DFT results

At the AM05 level, Nb4WMo3 (space group No. 123) shows a cell volume V of 130.2 Å³, a number of atoms in the cell of 8 and a volume per atom of 16.27 Å³.

According to DFT (r2SCAN), HfTaNi2Al2 (space group No. 36) has a cell volume V of 347.5 Å³, a number of atoms in the cell of 24 and a volume per atom of 14.48 Å³.

At the DFT (PBEsol) level, AuSbTeSe (space group No. 160) shows a cell volume V (hexagonal axes) of 291.7 Å³ and a number of atoms in the cell of 12.

According to DFT (PBEsol), MgNbOsGa (space group No. 216) has a cell volume V (Z = 4) of 243.8 Å³.

According to DFT (LDA), SrMg2PAs (space group P3m1) has a cell volume V (Z = 1) of 114.7 Å³ and a volume per atom of 22.94 Å³.

According to CHGNet 0.3.0+D3(BJ) (machine-learned potential), Cu2InScO4 (space group No. 162) has a cell volume V (24 atoms) of 316.6 Å³.

According to DFT (PBE), Ti2N2O (space group No. 36) has a cell volume V of 333.9 Å³ and a number of formula units Z of 4.

At the DFT (PBE) level, B3 BeSe shows a cell volume V (Z = 4) of 138.8 Å³.

According to PET-MAD-S 1.6 (machine-learned potential), In3AsSb2 (space group No. 119) has a cell volume V of 391.9 Å³ and a number of atoms in the cell of 12.

At the hybrid DFT (HSE06) level, Mg2AlGeAs3Te (space group P21) shows a cell volume V (Z = 2) of 419.4 Å³ and a volume per atom of 26.21 Å³.

At the DFT (r2SCAN) level, Na2LiAu (space group No. 67) shows a cell volume V of 416.5 Å³, a number of atoms in the cell of 16 and a volume per atom of 26.03 Å³.

According to r²SCAN+U, Zn5Be4Fe3Si6O24 (space group No. 1) has a cell volume V (Z = 1) of 468.3 Å³.

At the DFT (r2SCAN) level, Y2ZrO5 (space group No. 63) shows a cell volume V (32 atoms) of 500.5 Å³.

At the DFT (PBE) level, Mn2BiCl (space group No. 156) shows a cell volume V of 95.34 Å³, a number of formula units Z of 1 and a volume per atom of 23.83 Å³.

At the DFT (PBEsol) level, Cs2K2CdP2 (space group No. 166) shows a cell volume V (hexagonal axes, 21 atoms) of 828.1 Å³.

According to rVV10, Sn2PtSe6 (space group No. 162) has a cell volume V (Z = 1) of 231.3 Å³.

According to optB88-vdW, Li2CaMgBrCl5 (space group No. 1) has a cell volume V (Z = 1) of 224.5 Å³.

According to DFT (PBEsol), SrCO3 (space group No. 160) has a cell volume V (hexagonal axes, Z = 3) of 189.8 Å³ and a volume per atom of 12.65 Å³.

According to DFT (r2SCAN), Tc3Rh (space group No. 194) has a cell volume V of 112.3 Å³ and a number of atoms in the cell of 8.

At the DFT (LDA) level, NbRu2Pt (space group Fm-3m) shows a cell volume V (Z = 4) of 235.4 Å³ and a volume per atom of 14.71 Å³.

At the DFT (r2SCAN) level, TiMn2 (space group P63/mmc) shows a cell volume V (Z = 4) of 170.3 Å³.

According to vdW-DF-cx, Mg5TeSe4 (space group No. 71) has a cell volume V of 442.0 Å³, a number of formula units Z of 2 and a volume per atom of 22.10 Å³.

According to DFT (PBEsol), Pu2C3-type Y2C3 has a cell volume V (Z = 8) of 540.6 Å³ and a volume per atom of 13.52 Å³.

According to DFT (PBE), LiNbSO (space group Pmm2) has a cell volume V (Z = 1) of 61.53 Å³ and a volume per atom of 15.38 Å³.